Calculated properties

Within B3LYP, spinel zinc thiochromite is found to have a spin moment per Cr atom of 2.84 Bohr magnetons.